{"formula": "V2Te2O9", "sg": "P21/c", "case": "interstitial V, in the growth that favours it most", "xc": "r2SCAN with HSE06 band edges", "remark": "further charges may be stable", "ΔE_f(q = +5) with the Fermi energy at the VBM [eV]": -7.50, "ΔE_f(q = +4) with the Fermi energy at the VBM [eV]": -6.00, "ΔE_f(q = +3) with the Fermi energy at the VBM [eV]": -4.10, "ΔE_f(q = +2) with the Fermi energy at the VBM [eV]": -2.28, "ΔE_f(q = +1) with the Fermi energy at the VBM [eV]": -0.04}
{"formula": "Sr3TeS2", "sg": "Immm", "case": "Sr vacancy, site 4i at 0 0 0.32, in the growth that favours it most", "xc": "r2SCAN+rVV10 with HSE06 band edges", "remark": "further charges may be stable", "ΔE_f(q = +4) with the Fermi energy at the VBM [eV]": 2.08, "ΔE_f(q = +3) with the Fermi energy at the VBM [eV]": 1.93, "ΔE_f(q = +2) with the Fermi energy at the VBM [eV]": 1.58, "ΔE_f(q = +1) with the Fermi energy at the VBM [eV]": 2.23, "ΔE_f(q = 0) with the Fermi energy at the VBM [eV]": 2.40, "ΔE_f(q = -1) with the Fermi energy at the VBM [eV]": 2.76}
{"formula": "Hg2S3Zn", "sg": "No. 36", "case": "hydrogen interstitial, at the defect's most favorable μ limit", "xc": "r2SCAN with HSE06 band edges", "ΔE_f(q = +1) with the Fermi energy at the VBM [eV]": 0.12, "ΔE_f(q = 0) with the Fermi energy at the VBM [eV]": 1.38}
{"formula": "Ag2BeGeSe4", "sg": "No. 82", "case": "lithium substituting for beryllium, at the defect's most favorable μ limit", "xc": "r2SCAN with HSE06 band edges", "ΔE_f(q = 0) with the Fermi energy at the VBM [eV]": 0.95, "ΔE_f(q = -1) with the Fermi energy at the VBM [eV]": 1.02}
{"formula": "Mg3(BO3)2", "sg": "Pnnm", "case": "C on O's site, site 4g at 0.25 0.68 0, in the growth that favours it most", "xc": "r2SCAN with HSE06 band edges", "remark": "further charges may be stable", "ΔE_f(q = -2) with the Fermi energy at the VBM [eV]": 13.38}
{"formula": "BiCuO2", "sg": "No. 11", "case": "lead substituting for bismuth, at the defect's most favorable μ limit", "xc": "r2SCAN+rVV10 with HSE06 band edges", "ΔE_f(q = 0) with the Fermi energy at the VBM [eV]": 1.28, "ΔE_f(q = -1) with the Fermi energy at the VBM [eV]": 1.32}
{"formula": "P4RuSi4", "sg": "No. 1", "case": "selenium substituting for phosphorus, under growth conditions most conducive to the defect, on the 1a site at (0.34, 0.23, 0.76)", "xc": "r2SCAN with HSE06 band edges", "ΔE_f(q = +1) with the Fermi energy at the VBM [eV]": -0.28, "ΔE_f(q = 0) with the Fermi energy at the VBM [eV]": 1.92, "ΔE_f(q = -1) with the Fermi energy at the VBM [eV]": 3.59}
{"formula": "Sr3CaHf4O12", "sg": "Pm", "case": "N on O's site, site 2c at 0.71 0.29 0.69, in the growth that favours it most", "xc": "r2SCAN with HSE06 band edges", "remark": "further charges may be stable", "ΔE_f(q = +3) with the Fermi energy at the VBM [eV]": -2.82, "ΔE_f(q = 0) with the Fermi energy at the VBM [eV]": 2.08, "ΔE_f(q = -1) with the Fermi energy at the VBM [eV]": 4.39}
{"formula": "AuNa2Sb", "sg": "No. 63", "case": "hydrogen interstitial, at the defect's most favorable μ limit", "xc": "r2SCAN+rVV10 with HSE06 band edges", "remark": "further charges may be stable", "ΔE_f(q = +1) with the Fermi energy at the VBM [eV]": 1.18, "ΔE_f(q = 0) with the Fermi energy at the VBM [eV]": 1.79, "ΔE_f(q = -1) with the Fermi energy at the VBM [eV]": 2.40}
{"formula": "CdS", "sg": "No. 186", "case": "cadmium-on-sulfur antisite, 2b site (1/3, 2/3, 0.29), under the growth conditions most favorable for the defect", "xc": "r2SCAN+rVV10 with HSE06 band edges", "remark": "further charges may be stable", "ΔE_f(q = +2) with the Fermi energy at the VBM [eV]": -0.84, "ΔE_f(q = 0) with the Fermi energy at the VBM [eV]": 2.49, "ΔE_f(q = -1) with the Fermi energy at the VBM [eV]": 5.04}
{"formula": "AgInMg2S4", "sg": "No. 121", "case": "lithium substituting for magnesium, at the defect's most favorable μ limit", "xc": "r2SCAN with HSE06 band edges", "remark": "further charges may be stable", "ΔE_f(q = +1) with the Fermi energy at the VBM [eV]": 1.26, "ΔE_f(q = 0) with the Fermi energy at the VBM [eV]": 0.98, "ΔE_f(q = -1) with the Fermi energy at the VBM [eV]": 1.78}
{"formula": "Cu2Rb2S4Ti", "sg": "No. 132", "case": "titanium vacancy, at the defect's most favorable μ limit", "xc": "r2SCAN with HSE06 band edges", "ΔE_f(q = -4) with the Fermi energy at the VBM [eV]": 10.63}
{"formula": "PrInO3", "sg": "Pnma", "case": "O vacancy, site 8d at 0.2 0.56 0.69, in the growth that favours it most", "xc": "r2SCAN with HSE06 band edges", "remark": "further charges may be stable", "ΔE_f(q = +2) with the Fermi energy at the VBM [eV]": -3.45, "ΔE_f(q = +1) with the Fermi energy at the VBM [eV]": -0.90, "ΔE_f(q = 0) with the Fermi energy at the VBM [eV]": 1.78}
{"formula": "LiC2O2", "sg": "C2/m", "case": "F on O's site, site 4i at 0.19 0 0.13, in the growth that favours it most", "xc": "r2SCAN with HSE06 band edges", "ΔE_f(q = +1) with the Fermi energy at the VBM [eV]": 1.10, "ΔE_f(q = 0) with the Fermi energy at the VBM [eV]": 3.05, "ΔE_f(q = -1) with the Fermi energy at the VBM [eV]": 5.38}
{"formula": "Al2P4Sr3", "sg": "No. 15", "case": "hydrogen interstitial, at the defect's most favorable μ limit", "xc": "r2SCAN with HSE06 band edges", "ΔE_f(q = +1) with the Fermi energy at the VBM [eV]": 0.32, "ΔE_f(q = -1) with the Fermi energy at the VBM [eV]": 3.06}
{"formula": "CaMg3N4Si", "sg": "No. 88", "case": "lithium substituting for calcium, at the defect's most favorable μ limit", "xc": "r2SCAN with HSE06 band edges", "remark": "further charges may be stable", "ΔE_f(q = 0) with the Fermi energy at the VBM [eV]": 1.98, "ΔE_f(q = -1) with the Fermi energy at the VBM [eV]": 2.68}
{"formula": "CaO2Sr", "sg": "No. 141", "case": "lanthanum substituting for calcium, at the defect's most favorable μ limit", "xc": "r2SCAN with HSE06 band edges", "remark": "further charges may be stable", "ΔE_f(q = +1) with the Fermi energy at the VBM [eV]": -3.99, "ΔE_f(q = 0) with the Fermi energy at the VBM [eV]": 1.01}
{"formula": "Hf2ZrPt4Sb4", "sg": "I-42m", "case": "As on Sb's site, site 4e at 0 0 0.27, in the growth that favours it most", "xc": "r2SCAN with HSE06 band edges", "ΔE_f(q = 0) with the Fermi energy at the VBM [eV]": 0.59}
{"formula": "columbite MgNb2O6", "case": "magnesium vacancy, at the defect's most favorable μ limit", "xc": "r2SCAN with HSE06 band edges", "remark": "further charges may be stable", "ΔE_f(q = +3) with the Fermi energy at the VBM [eV]": 1.04, "ΔE_f(q = +2) with the Fermi energy at the VBM [eV]": 1.79, "ΔE_f(q = +1) with the Fermi energy at the VBM [eV]": 2.97, "ΔE_f(q = 0) with the Fermi energy at the VBM [eV]": 4.39}
{"formula": "rock salt CaSe", "case": "hydrogen interstitial, at the defect's most favorable μ limit", "xc": "r2SCAN+rVV10 with HSE06 band edges", "ΔE_f(q = +1) with the Fermi energy at the VBM [eV]": 0.77, "ΔE_f(q = 0) with the Fermi energy at the VBM [eV]": 2.68, "ΔE_f(q = -1) with the Fermi energy at the VBM [eV]": 4.08}
{"formula": "BeCd3Se4", "sg": "No. 215", "case": "cadmium vacancy, at the defect's most favorable μ limit", "xc": "r2SCAN+rVV10 with HSE06 band edges", "remark": "further charges may be stable", "ΔE_f(q = +2) with the Fermi energy at the VBM [eV]": 1.13, "ΔE_f(q = 0) with the Fermi energy at the VBM [eV]": 1.85, "ΔE_f(q = -1) with the Fermi energy at the VBM [eV]": 2.47, "ΔE_f(q = -2) with the Fermi energy at the VBM [eV]": 3.60}
{"formula": "perovskite HfS3Sr", "sg": "No. 62", "case": "chlorine substituting for sulfur, growth environment most conducive to this defect, lattice site 4c (0.48, 0.25, 0.59)", "xc": "r2SCAN with HSE06 band edges", "ΔE_f(q = +1) with the Fermi energy at the VBM [eV]": -1.54, "ΔE_f(q = 0) with the Fermi energy at the VBM [eV]": 0.78}
{"formula": "BaO6Te2", "sg": "No. 63", "case": "hydrogen interstitial, at the defect's most favorable μ limit", "xc": "r2SCAN with HSE06 band edges", "remark": "further charges may be stable", "ΔE_f(q = +1) with the Fermi energy at the VBM [eV]": -1.64, "ΔE_f(q = -1) with the Fermi energy at the VBM [eV]": 3.22}
{"formula": "As4Be2SiSn", "sg": "No. 82", "case": "europium substituting for tin, at the defect's most favorable μ limit", "xc": "r2SCAN with HSE06 band edges", "ΔE_f(q = +1) with the Fermi energy at the VBM [eV]": 2.69, "ΔE_f(q = 0) with the Fermi energy at the VBM [eV]": 2.80, "ΔE_f(q = -1) with the Fermi energy at the VBM [eV]": 3.23, "ΔE_f(q = -2) with the Fermi energy at the VBM [eV]": 4.26, "ΔE_f(q = -3) with the Fermi energy at the VBM [eV]": 6.30}
{"formula": "Zn2Sn2AsP3", "sg": "C2", "case": "Al on Sn's site, in the growth that favours it most", "xc": "r2SCAN with HSE06 band edges", "ΔE_f(q = 0) with the Fermi energy at the VBM [eV]": 0.73, "ΔE_f(q = -1) with the Fermi energy at the VBM [eV]": 0.75}
{"formula": "K6O7Si2", "sg": "No. 14", "case": "carbon substituting for oxygen, under growth conditions most conducive to the defect, on the 2a site at (0, 0, 0)", "xc": "r2SCAN with HSE06 band edges", "ΔE_f(q = 0) with the Fermi energy at the VBM [eV]": 3.20, "ΔE_f(q = -1) with the Fermi energy at the VBM [eV]": 6.83, "ΔE_f(q = -2) with the Fermi energy at the VBM [eV]": 11.82}
{"formula": "La2MgNiO6", "sg": "R-3", "case": "Ni vacancy, in the growth that favours it most", "xc": "r2SCAN with HSE06 band edges", "remark": "further charges may be stable", "ΔE_f(q = +2) with the Fermi energy at the VBM [eV]": 4.98, "ΔE_f(q = +1) with the Fermi energy at the VBM [eV]": 5.81, "ΔE_f(q = 0) with the Fermi energy at the VBM [eV]": 6.68, "ΔE_f(q = -1) with the Fermi energy at the VBM [eV]": 8.10, "ΔE_f(q = -2) with the Fermi energy at the VBM [eV]": 9.41, "ΔE_f(q = -3) with the Fermi energy at the VBM [eV]": 10.82}
{"formula": "SrPTe3", "sg": "P21/c", "case": "Te vacancy, site 4e at 0.12 0.19 0.95, in the growth that favours it most", "xc": "r2SCAN+rVV10 with HSE06 band edges", "remark": "further charges may be stable", "ΔE_f(q = 0) with the Fermi energy at the VBM [eV]": 0.63}
{"formula": "hexagonal Li3P", "case": "sulfur substituting for phosphorus, at the defect's most favorable μ limit", "xc": "r2SCAN with HSE06 band edges", "ΔE_f(q = +1) with the Fermi energy at the VBM [eV]": -0.95, "ΔE_f(q = 0) with the Fermi energy at the VBM [eV]": 0.31}
{"formula": "zinc-blende BeS", "sg": "F-43m", "case": "Mg on Be's site, in the growth that favours it most", "xc": "r2SCAN with HSE06 band edges", "ΔE_f(q = 0) with the Fermi energy at the VBM [eV]": 0.98}
{"formula": "wurtzite MgTe", "case": "fluorine substituting for tellurium, at the defect's most favorable μ limit", "xc": "r2SCAN+rVV10 with HSE06 band edges", "remark": "further charges may be stable", "ΔE_f(q = +1) with the Fermi energy at the VBM [eV]": -0.24, "ΔE_f(q = 0) with the Fermi energy at the VBM [eV]": 2.33, "ΔE_f(q = -1) with the Fermi energy at the VBM [eV]": 4.70}
{"formula": "Ba3Sn2O7", "sg": "I4/mmm", "case": "interstitial H, in the growth that favours it most", "xc": "r2SCAN with HSE06 band edges", "ΔE_f(q = +1) with the Fermi energy at the VBM [eV]": -1.60, "ΔE_f(q = -1) with the Fermi energy at the VBM [eV]": 5.37}